Q: What does r²SCAN+rVV10 give for amorphous Si12Se88 (remark: a learned potential made the glass)?
A: The vibrational entropy at 300 K is 4.97 k_B per atom and the phonon zero-point energy is 29.7 meV per atom.

Task: estimate the r²SCAN+rVV10 result for a-SiBON (30.6 at.% Si, 9.1 at.% B, 31.4 at.% O and 29 at.% N) (remark: a learned potential made the glass).
Answer: vibrational entropy at 300 K 1.37 k_B per atom and phonon zero-point energy 114 meV per atom

Q: What does r²SCAN+rVV10 give for a-Se-Ge-As (34 at.% Ge and 21 at.% As, balance Se) (remark: a learned potential made the glass)?
A: The vibrational entropy at 300 K is 4.70 k_B per atom and the phonon zero-point energy is 28.1 meV per atom.

Task: estimate the r²SCAN result for amorphous Co71P20B9 (remark: a learned potential made the glass).
Answer: vibrational entropy at 300 K 3.07 k_B per atom and phonon zero-point energy 46.9 meV per atom

Task: estimate the r²SCAN+rVV10 result for amorphous Sn79Si21 oxide (remark: a learned potential made the glass).
Answer: vibrational entropy at 300 K 2.21 k_B per atom and phonon zero-point energy 76.2 meV per atom

Task: estimate the r²SCAN+rVV10 result for a-Si:H (18 at.% H, mass density 2.341 g cm⁻³) (remark: a learned potential made the glass).
Answer: vibrational entropy at 300 K 2.19 k_B per atom and phonon zero-point energy 86.2 meV per atom

Task: estimate the r²SCAN result for amorphous Ta63Zr37 (remark: a learned potential made the glass; some cells are partly ordered).
Answer: vibrational entropy at 300 K 4.92 k_B per atom and phonon zero-point energy 22.9 meV per atom

Task: estimate the r²SCAN+rVV10 result for a-Si–C–H (43 at.% Si, 36 at.% C and 21 at.% H, ρ = 2.448 g/cm³) (remark: a learned potential made the glass).
Answer: vibrational entropy at 300 K 1.170 k_B per atom and phonon zero-point energy 126 meV per atom

Q: What does r²SCAN+rVV10 give for a-Te-Sb (11 at.% Sb, balance Te) (remark: a learned potential made the glass)?
A: The vibrational entropy at 300 K is 6.25 k_B per atom and the phonon zero-point energy is 15.8 meV per atom.

Task: estimate the r²SCAN+rVV10 result for amorphous Ge14S47Se23Te16 (remark: a learned potential made the glass).
Answer: vibrational entropy at 300 K 4.51 k_B per atom and phonon zero-point energy 33.9 meV per atom

Task: estimate the r²SCAN+rVV10 result for amorphous lanthanum hafnium zirconium tellurium oxide (Hf/(La+Hf+Zr+Te) = 0.31, Zr/(La+Hf+Zr+Te) = 0.05, Te/(La+Hf+Zr+Te) = 0.05) (remark: a learned potential made the glass).
Answer: vibrational entropy at 300 K 2.91 k_B per atom and phonon zero-point energy 56.0 meV per atom

Task: estimate the r²SCAN result for Fe-P-B metallic glass (22 at.% P and 12 at.% B, balance Fe) (remark: a learned potential made the glass).
Answer: vibrational entropy at 300 K 3.04 k_B per atom and phonon zero-point energy 48.5 meV per atom

Task: estimate the r²SCAN+rVV10 result for amorphous Si60B26Al14 oxide (remark: a learned potential made the glass).
Answer: vibrational entropy at 300 K 1.70 k_B per atom and phonon zero-point energy 109 meV per atom

Task: estimate the r²SCAN+rVV10 result for amorphous As30Ge26Te44 (remark: a learned potential made the glass).
Answer: vibrational entropy at 300 K 5.26 k_B per atom and phonon zero-point energy 23.3 meV per atom

Task: estimate the r²SCAN+rVV10 result for amorphous tantalum barium oxide (Ta₀.₈₄Ba₀.₁₆O₂.₂₆) (remark: a learned potential made the glass).
Answer: vibrational entropy at 300 K 2.62 k_B per atom and phonon zero-point energy 68.7 meV per atom

Q: What does r²SCAN+rVV10 give for a-Si:H (7.1 at.% H, mass density 2.4 g cm⁻³) (remark: a learned potential made the glass)?
A: The vibrational entropy at 300 K is 2.38 k_B per atom and the phonon zero-point energy is 69.6 meV per atom.

Task: estimate the r²SCAN+rVV10 result for amorphous Ag14Te86 (remark: a learned potential made the glass).
Answer: vibrational entropy at 300 K 6.24 k_B per atom and phonon zero-point energy 15.6 meV per atom

Task: estimate the r²SCAN+rVV10 result for a-Te-As-Se-Sb (28 at.% As, 14 at.% Se and 6 at.% Sb, balance Te) (remark: a learned potential made the glass).
Answer: vibrational entropy at 300 K 5.70 k_B per atom and phonon zero-point energy 20.4 meV per atom

Q: What does r²SCAN give for Fe-B-Co metallic glass (32 at.% B and 9 at.% Co, balance Fe) (remark: a learned potential made the glass)?
A: The vibrational entropy at 300 K is 2.66 k_B per atom and the phonon zero-point energy is 57.1 meV per atom.

Q: What does r²SCAN+rVV10 give for amorphous tin germanium indium zinc oxide (Ge/(Sn+Ge+In+Zn) = 0.2, In/(Sn+Ge+In+Zn) = 0.16, Zn/(Sn+Ge+In+Zn) = 0.16) (remark: a learned potential made the glass)?
A: The vibrational entropy at 300 K is 2.39 k_B per atom and the phonon zero-point energy is 68.7 meV per atom.

Q: What does r²SCAN+rVV10 give for a-Si:H (23 at.% H, mass density 2.113 g cm⁻³) (remark: a learned potential made the glass)?
A: The vibrational entropy at 300 K is 2.09 k_B per atom and the phonon zero-point energy is 92.8 meV per atom.

Q: What does r²SCAN+rVV10 give for a-Se-Sb-Ge (33 at.% Sb and 31 at.% Ge, balance Se) (remark: a learned potential made the glass)?
A: The vibrational entropy at 300 K is 5.09 k_B per atom and the phonon zero-point energy is 24.1 meV per atom.

Task: estimate the r²SCAN+rVV10 result for amorphous tantalum bismuth oxide (Bi/(Ta+Bi) = 0.41) (remark: a learned potential made the glass).
Answer: vibrational entropy at 300 K 2.85 k_B per atom and phonon zero-point energy 63.5 meV per atom

Task: estimate the r²SCAN+rVV10 result for a-Se-Ge-Sb-In (23 at.% Ge, 22 at.% Sb and 6 at.% In, balance Se) (remark: a learned potential made the glass).
Answer: vibrational entropy at 300 K 5.10 k_B per atom and phonon zero-point energy 24.0 meV per atom